Formula  Space group  System  Functional  Remark  Result
Cu2InAlSe4  I-42m, #121  In antisite on the Al site, in the growth that favours it most  r2SCAN with HSE06 band edges  -  formation energy with Fermi level at valence band top (charge 0) 0.08 eV
In2TeSe2  I41md, #109  Se vacancy, in the growth that favours it most  r2SCAN+rVV10 with HSE06 band edges  -  formation energy with Fermi level at valence band top (charge -4) 10.46 eV
Bi(BF4)3  P63/m, #176  F vacancy, site 6h at 0.02 0.47 0.25, in the growth that favours it most  r2SCAN with HSE06 band edges  further charges may be stable  formation energy with Fermi level at valence band top (charge +1) -4.12 eV
K2NiF4-type dicalcium silicate  -  Cl incorporated on the O sublattice, site 4e at 0 0 0.16, in the growth that favours it most  r2SCAN with HSE06 band edges  further charges may be stable  formation energy with Fermi level at valence band top (charge 0) 5.36 eV
In2Ta3Cl9  C2/m, #12  O incorporated on the Cl sublattice, site 4g at 0 0.27 0, in the growth that favours it most  r2SCAN+rVV10 with HSE06 band edges  -  formation energy with Fermi level at valence band top (charge -1) 1.14 eV
BiIn3Te6  P21/m, #11  In antisite on the Bi site, in the growth that favours it most  r2SCAN+rVV10 with HSE06 band edges  further charges may be stable  formation energy with Fermi level at valence band top (charge -1) 0.61 eV; formation energy with Fermi level at valence band top (charge -2) 0.62 eV
MgInAlTe4  I-4, #82  Te vacancy, in the growth that favours it most  r2SCAN+rVV10 with HSE06 band edges  -  formation energy with Fermi level at valence band top (charge +2) 0.94 eV; formation energy with Fermi level at valence band top (charge +1) 2.13 eV; formation energy with Fermi level at valence band top (charge 0) 2.09 eV
BiSb3O9  P21/m  Si on Sb's site, site 4f at 0.47 0.01 0.7, in equilibrium with the phases into which the crystal would decompose  r2SCAN with HSE06 band edges  -  formation energy with Fermi level at valence band top (charge 0) 2.92 eV; formation energy with Fermi level at valence band top (charge -1) 4.08 eV